With r2SCAN meta-GGA, we obtain for Eu(SO4)Cl in P21/c an energy above hull of 0.0 meV/atom, a cohesive energy of 4.69 eV/atom, a states at Fermi level of 0.43 per eV per atom, an unenhanced Sommerfeld coefficient of 7.07 mJ/(mol K²) and a density of 4.46 g/cm³. With r2SCAN meta-GGA, we obtain for Fe2Co5SiB2 in P4/mbm an energy above hull of 45 meV/atom, a cohesive energy of 5.28 eV/atom, a states at Fermi level of 0.27 per eV per atom, an unenhanced Sommerfeld coefficient of 6.3 mJ/(mol K²) and a density of 7.73 g/cm³. With DFT (PBEsol), we obtain for RuCo2Si3 in P4/mmm, #123 a lowest optical phonon at the zone centre (negative if imaginary) of 118.4 cm⁻¹, a mean linear thermal expansion coefficient at 300 K of 12.19 10⁻⁶/K, a thermal expansion coefficient across the c axis at 300 K of 18.51 10⁻⁶/K, a thermal expansion coefficient along the c axis at 300 K of -0.451 10⁻⁶/K, a mean Grüneisen parameter at 300 K of 2.724 and a heat capacity at constant pressure at 300 K of 139.38 J/(mol K). Calculations on Ti2MnPtSb2 in R3m, #160 with r2SCAN meta-GGA yield an energy above hull of 11 meV/atom, a cohesive energy of 4.53 eV/atom, a states at Fermi level of 0.31 per eV per atom, an unenhanced Sommerfeld coefficient of 4.44 mJ/(mol K²), a density of 8.48 g/cm³ and a formation energy with spin-orbit coupling of -0.625 eV/atom. With r2SCAN meta-GGA, we obtain for YSc2GaC in P4/mmm, #123 an energy above hull of 26 meV/atom, a cohesive energy of 5.23 eV/atom, a states at Fermi level of 0.10 per eV per atom, an unenhanced Sommerfeld coefficient of 1.15 mJ/(mol K²) and a density of 4.43 g/cm³. Calculations on MnFe5Co6 in Cmmm, #65 with PBEsol+DMFT yield an electronic heat capacity coefficient γ of 146.0 mJ/(mol K²). Calculations on TaRhCu4 in F-43m, #216 with r2SCAN meta-GGA yield an energy above hull of 26 meV/atom, a cohesive energy of 4.98 eV/atom, a states at Fermi level of 0.20 per eV per atom, an unenhanced Sommerfeld coefficient of 2.82 mJ/(mol K²), a density of 11.85 g/cm³ and a formation energy with spin-orbit coupling of -0.153 eV/atom. Calculations on Zr3Al4C6 in R-3m, #166 with r2SCAN meta-GGA yield an energy above hull of 33 meV/atom, a cohesive energy of 6.52 eV/atom, a states at Fermi level of 0.15 per eV per atom, an unenhanced Sommerfeld coefficient of 4.5 mJ/(mol K²) and a density of 4.76 g/cm³. Calculations on SmNiTl in P-62m, #189 (element: Ni) with PBEsol, harmonic, at constant volume yield a harmonic heat capacity at 298 K by PBEsol of 73.2 J/(mol K). Calculations on NbV8Al2 in C2/m with r2SCAN meta-GGA yield an energy above hull of 125 meV/atom, a cohesive energy of 4.73 eV/atom, a states at Fermi level of 0.86 per eV per atom, an unenhanced Sommerfeld coefficient of 22.3 mJ/(mol K²) and a density of 5.82 g/cm³. Calculations on MgTiO2 in P6_3/mmc, #194 with r2SCAN, harmonic, at constant volume yield a harmonic heat capacity at 298 K by r2SCAN of 72.4 J/(mol K). With r2SCAN+U, we obtain for CoInGaO4 in Imma a vibrational entropy (50 K) of 6.3 J/(mol K), a vibrational entropy (100 K) of 29.4 J/(mol K), a vibrational entropy (200 K) of 84.7 J/(mol K), a vibrational entropy (298 K) of 133.7 J/(mol K), a vibrational entropy (600 K) of 239.4 J/(mol K) and a vibrational entropy (1000 K) of 324.8 J/(mol K). With r2SCAN meta-GGA, we obtain for ZnCrTiS4 in Imma, #74 a vibrational entropy (50 K) of 11.2 J/(mol K), a vibrational entropy (100 K) of 46.2 J/(mol K), a vibrational entropy (200 K) of 121.8 J/(mol K), a vibrational entropy (298 K) of 180.6 J/(mol K), a vibrational entropy (600 K) of 294.7 J/(mol K) and a vibrational entropy (1000 K) of 382.2 J/(mol K). With r2SCAN meta-GGA, we obtain for Nd3Os in Pnma, #62 (remark: 4f levels left out) an energy above hull of 0.0 meV/atom, a states at Fermi level of 0.87 per eV per atom, an unenhanced Sommerfeld coefficient of 8.20 mJ/(mol K²), a density of 8.74 g/cm³ and a formation energy with spin-orbit coupling of -0.136 eV/atom. Calculations on Ag2Cu2F7 in C2/m, #12 with r2SCAN+U yield an energy above hull of 4 meV/atom, a states at Fermi level of 0.19 per eV per atom, an unenhanced Sommerfeld coefficient of 4.8 mJ/(mol K²) and a density of 5.60 g/cm³. Calculations on ScAlB4 in Cmmm with r2SCAN meta-GGA yield an energy above hull of 5 meV/atom, a cohesive energy of 5.93 eV/atom, a states at Fermi level of 0.14 per eV per atom, an unenhanced Sommerfeld coefficient of 1.98 mJ/(mol K²) and a density of 3.41 g/cm³. Calculations on TiP4 in Cmmm, #65 with PBEsol+DMFT yield an electronic heat capacity coefficient γ of 5.550 mJ/(mol K²). With PBEsol+DMFT, we obtain for FeCu2In4 in I4/mmm (remark: not the ground state) an electronic heat capacity coefficient γ of 58.639 mJ/(mol K²). With r2SCAN+rVV10, we obtain for glassy Zr0.55Si0.37La0.08OxNy (N/(N+O) = 0.21) (remark: a learned potential made the glass) a vibrational entropy at 300 K of 2.04 k_B per atom and a zero-point energy of 81.3 meV/atom. With r2SCAN+rVV10, we obtain for CoPtTe4 in P2/m, #10 an energy above hull of 7 meV/atom, a cohesive energy of 3.83 eV/atom, a states at Fermi level of 0.27 per eV per atom, an unenhanced Sommerfeld coefficient of 3.90 mJ/(mol K²), a density of 8.91 g/cm³ and a formation energy with spin-orbit coupling of -0.297 eV/atom. Calculations on Ba5AuZn4 in P4/mmm, #123 with r2SCAN meta-GGA yield an energy above hull of 38 meV/atom, a cohesive energy of 2.23 eV/atom, a states at Fermi level of 0.87 per eV per atom, an unenhanced Sommerfeld coefficient of 20.5 mJ/(mol K²), a density of 5.67 g/cm³ and a formation energy with spin-orbit coupling of -0.274 eV/atom. Calculations on Mn2CoGa in Imm2, #44 with r2SCAN meta-GGA yield an isochoric heat capacity (50 K) of 18.4 J/(mol K), an isochoric heat capacity (100 K) of 55.6 J/(mol K), an isochoric heat capacity (200 K) of 84.8 J/(mol K), an isochoric heat capacity (298 K) of 92.4 J/(mol K), an isochoric heat capacity (600 K) of 98.0 J/(mol K) and an isochoric heat capacity (1000 K) of 99.2 J/(mol K). Calculations on ZrNbGaC in P-3m1, #164 (P3m1 order with 0% unlike pairs) with PBEsol+DMFT yield an electronic heat capacity coefficient γ of 2.608 mJ/(mol K²). With PBEsol+DMFT, we obtain for Ni5Cu2 in C2/m, #12 an electronic heat capacity coefficient γ of 95.13 mJ/(mol K²). With r2SCAN, harmonic, we obtain for Y3Zr2N4 in C2/m, #12 a ratio of the lowest phonon gap's upper edge to its lower (1 if there is no gap) by r2SCAN of 1.23, a zero-point energy by r2SCAN of 54.5 meV per atom and a vibrational entropy at 298 K by r2SCAN of 193.5 J/(mol K). Calculations on PdSn2 with r2SCAN meta-GGA yield a volume change on forming from the elements of -6.52 %, a heat of formation of -121.41 kJ/mol, an energy above competing phases of -7.08 kJ/mol, a Young's modulus of 89.100 GPa, a bulk modulus of 92.7 GPa and a shear modulus of 33.2 GPa. Calculations on LaCoPtAs2 in I-4m2, #119 with PBEsol+DMFT yield an electronic heat capacity coefficient γ of 51.55 mJ/(mol K²). With r2SCAN meta-GGA, we obtain for Y5Zn2Al in I4/mcm an energy above hull of 23 meV/atom, a cohesive energy of 3.70 eV/atom, a states at Fermi level of 0.91 per eV per atom, an unenhanced Sommerfeld coefficient of 17.12 mJ/(mol K²) and a density of 4.81 g/cm³. With r2SCAN+U, we obtain for SrMn7O12 in Im-3 an energy above hull of 0.0 meV/atom, a states at Fermi level of 0.12 per eV per atom, an unenhanced Sommerfeld coefficient of 5.8 mJ/(mol K²) and a density of 5.39 g/cm³. Calculations on PdInSb in F-43m, #216 with r2SCAN meta-GGA yield an energy above hull of 34 meV/atom, a cohesive energy of 3.42 eV/atom, a states at Fermi level of 0.32 per eV per atom, an unenhanced Sommerfeld coefficient of 2.25 mJ/(mol K²), a density of 8.40 g/cm³ and a formation energy with spin-orbit coupling of -0.398 eV/atom. With r2SCAN meta-GGA, we obtain for MnIr4Al3 in I4/mmm, #139 an energy above hull of 3 meV/atom, a cohesive energy of 6.22 eV/atom, a states at Fermi level of 0.16 per eV per atom, an unenhanced Sommerfeld coefficient of 2.96 mJ/(mol K²), a density of 13.83 g/cm³ and a formation energy with spin-orbit coupling of -0.884 eV/atom. With r2SCAN meta-GGA, we obtain for CaPdSb in P-6m2 an energy above hull of 43 meV/atom, a cohesive energy of 3.88 eV/atom, a states at Fermi level of 0.34 per eV per atom, an unenhanced Sommerfeld coefficient of 2.40 mJ/(mol K²), a density of 6.35 g/cm³ and a formation energy with spin-orbit coupling of -0.968 eV/atom.